DFT results

ScAgSn2 [P4/mmm], compare: mixture by RPBE => RPBE band gap 0.00 eV